r2SCAN meta-GGA gives TiFe3 (P4/mmm) a cell volume of 49.72 Å³ and a number of atoms in the cell of 4.